Simulation summary

Compound  Space group  System  Method  Remark  Result  measured
ordered Sr0.5Ca3.5Mn3AlO10  P1  -  r2SCAN+U  -  theoretical band-gap energy 0.7 eV  -
C2Hf2Zr  R-3m  Sc_Zr, 1 in every 7 substituted  hybrid DFT (HSE06)  -  substitutional energy 0.8 eV  -
carbon  Fd-3m  Be_C–Be_C center  hybrid DFT (HSE06)  -  total magnetisation (charge state +1) 1 μB; total magnetisation (charge state 0) 2 μB; total magnetisation (charge state -1) 1 μB; total magnetisation (charge state -2) 0 μB  -
scheelite strontium tungstate  I4_1/a  -  PBE0  -  theoretical band-gap energy 6.7 eV  -
gallium nitride  -  P_N–Li_Ga center  hybrid DFT (HSE06)  Li_Ga–P_N can rearrange into a lower defect; shallow levels aren't counted  lowest stable charge state q_min -2 e  -
CaNiGa4  Cmcm  -  DFT (r2SCAN)  -  bare Drude plasma energy 5.52 eV; minimum Drude plasma frequency over polarization directions 4.29 eV; lowest volume plasmon energy Ep 14.03 eV; localised surface plasmon Q factor (−ε1/ε2) for 633 nm light 0.49; solar absorptivity of the opaque material 31 %; luminous transmittance T_lum for a 10 nm thin film 19 %  -
BInN2  P-3m1  -  DFT (LDA)  without LO-TO splitting  ω_max(Γ) 1514 cm⁻¹  -
Al2CdN4Sn  Pc  V_N  the study of a defect in DD-RSH-CAM (with r2SCAN+rVV10's lattice and size correction)  -  ΔE between deepest V_anion level and nearest band edge (DD-RSH-CAM) 0.77 eV  -
bixbyite indium oxide  Ia-3  W_In–Hf_In center  DFT (r2SCAN)  Hf_In–W_In(+4) may not be converged  pair binding energy for Hf_In^+ + W_In^3+ ⇌ (Hf_In-W_In)^4+ (positive = bound) -0.93 eV  -
BrPoRh  C2/m  ultrathin sheet, 3L  rVV10  -  cleavage energy Ecl 0.5 J m-2  -
Au2La2Sr  P4/mbm  -  DFT (r2SCAN)  elastically unstable  density 8.36 g/cm3  -
NaGdAs2O7  C2  -  DFT (r2SCAN)  -  opposite-spin valence band edge below the VBM 0.10 eV; CBM offset between the two spin channels 0.05 eV  -
BaBiCaI  R-3m  -  hybrid DFT (HSE06)  -  theoretical minimum direct band gap 2.43 eV; theoretical band gap with SOC 1.83 eV; theoretical minimum direct band gap with spin-orbit coupling 1.99 eV  -
arsenic triselenide  Pnma  -  r2SCAN and r2SCAN+rVV10  -  optical dielectric constant 14.3; vibrational part of the static dielectric constant 75.0; refractive index (RI) 3.79; n_max − n_min 1.478; reflectance in the transparent region below the gap 0.339; electronic polarizability 24.3 Å³ per formula unit  As2Se3 (amorphous): refractive index = 2.9 (at 1060 nm, 298 K); As2Se3 (phase not stated): electronic permittivity = 10.5 (along a, 300 K)
Ag3NaS2Se2Zr  Cmm2  -  MACE-MPA-0 (machine-learned potential)  -  formation energy per atom -0.7 eV atom⁻¹  -
IrSiTi  Pnma  Ti_Ir^0, 24-atom supercell, elemental reference states  BLYP  doubtful: it includes the strain energy of another functional's geometry  ΔEf 1.5 eV  -
AsMg2N3  Cmc2_1  H_i  hybrid DFT (HSE06)  -  (-/+) charge transition level above the VBM 3.19 eV; (-/+) charge transition level below the CBM 0.91 eV  -
AsH2ScSr  Cmcm  -  DFT (r2SCAN)  -  root-mean-square displacement of strontium atoms along a at 298 K 0.083 Å; rms displacement u_rms of Sr along [010] at T = 298 K 0.085 Å; square root of the c-axis mean-square displacement (MSD) of Sr at 298 K 0.097 Å; root-mean-square displacement of scandium atoms along a at 298 K 0.080 Å; rms displacement u_rms of Sc along [010] at T = 298 K 0.078 Å; square root of the c-axis mean-square displacement (MSD) of Sc at 298 K 0.077 Å  -
hexagonal lithium cadmium borate  -  -  DFT (r2SCAN)  -  mean net atomic charge of Li from Bader analysis 0.90 e; mean net atomic charge of Cd from Bader analysis 1.32 e; mean net atomic charge of B from Bader analysis 2.40 e; mean net atomic charge of O from Bader analysis -1.54 e  -
GeRh2Y5  I4/mcm  -  DFT (r2SCAN)  -  Y 4d projected DOS at the Fermi level (states/eV per Y atom) 0.97; Rh 4d projected DOS at the Fermi level (states/eV per Rh atom) 0.39; Ge 4s projected DOS at the Fermi level (states/eV per Ge atom) 0.010; Ge 4p projected DOS at the Fermi level (states/eV per Ge atom) 0.35  -
melt-quenched amorphous Se65Ge20Ga15  -  -  r2SCAN+rVV10  a learned potential made the glass  harmonic phonon specific heat at 500 K 0.320 kJ/(kg K); harmonic phonon specific heat at 600 K 0.322 kJ/(kg K)  -
Bi3GaS6  Cmc21  S on Bi's site, site 8b at 0.19 0.4 0.07  hybrid DFT (HSE06)  -  (-/+) charge transition level above the VBM 0.95 eV; (-/+) charge transition level below the CBM 1.19 eV  -
TiTa3Si2  Cmmm  -  DFT (PBEsol)  -  formation energy per atom -0.7 eV atom⁻¹  -
Mg2GaSbN4  Pmn21  Li on Mg's site  hybrid DFT (HSE06)  further charges may be stable  (0/+) charge transition level above the VBM 0.05 eV; (0/+) charge transition level below the CBM 2.59 eV; (-/0) charge transition level above the VBM 0.85 eV; (-/0) charge transition level below the CBM 1.79 eV  -
ordered Hf0.5Ti0.5GeO4  I-4m2  -  DFT (r2SCAN)  -  energy separation between the two highest valence bands 0.05 eV  -
Rb3AcU2Te6  C2/m  -  r2SCAN+rVV10  -  DOS effective mass md* of the conduction band 0.71 m0; conduction band effective density of states Nc at 300 K 1.5e+19 cm⁻³; energy offset of the next same-spin conduction band 0.19 eV; separation between Ec↑ and Ec↓ 0.29 eV; mh* 9.3 m0; density of states effective mass of holes 10 m0  -
ZrTaO4  P21/c  -  DFT (r2SCAN)  -  elastic stiffness constant C11 299 GPa; elastic stiffness constant C12 194 GPa; elastic stiffness constant C13 183 GPa; elastic stiffness constant C22 269 GPa; elastic stiffness constant C23 195 GPa; elastic stiffness constant C33 364 GPa  -
Ag3Mn3Se8V  R-3m  -  DFT (PBEsol)  -  cell length a 7.234 Å; unit-cell parameter c 19.65 Å; density 6.552 g/cm3; average distance from each atom to its closest neighbor 2.578 Å  -
C13H17BCl2N2  Cc  -  r2SCAN+rVV10  -  electric field gradient Vzz at B -2.08 ×10²¹ V/m²; B-site field-gradient asymmetry parameter 0.58; magnitude of the B quadrupole coupling constant 2.04 MHz; maximum boron nuclear quadrupole resonance (NQR) frequency 1.08 MHz  -
MoNi3  P6_3/mmc  Co_Mo, 1 in every 6 substituted  MACE-MPA-0 (machine-learned potential)  -  substitutional energy 0.3 eV  -
PRhSe  P2_1/c  -  DFT (r2SCAN)  -  B/G ratio 1.67; longitudinal sound velocity 6.17 km/s; shear wave velocity 3.56 km/s; average sound velocity 3.95 km/s; Debye temperature θD 457 K; κph,min 1.1 W/(m K)  -
As4Ca3Ge2  P2_1/c  V_As, atomic position 4e: 0.0, 0.56, 0.75  hybrid DFT (HSE06)  further charges may be stable  (0/+) charge transition level above the VBM 1.18 eV; (0/+) charge transition level below the CBM 0.04 eV  -